1. La3Au2Si3 (Cmcm): r2SCAN meta-GGA permittivity at 633 nm (ε1) 4.4, permittivity at 633 nm (ε2) 17
2. monoclinic Ag5 Mg4 Pd1 (C2/m, monoclinic): r2SCAN meta-GGA permittivity at 633 nm (ε1) -14, permittivity at 633 nm (ε2) 4.1
3. cubic Cs4 Na1 O12 U3 (Im-3m, cubic): r2SCAN meta-GGA permittivity at 633 nm (ε1) 4.4, permittivity at 633 nm (ε2) 0.07
4. tetragonal Cu1 Ni1 Pd2 (P4/mmm, tetragonal): r2SCAN meta-GGA permittivity at 633 nm (ε1) -12, permittivity at 633 nm (ε2) 18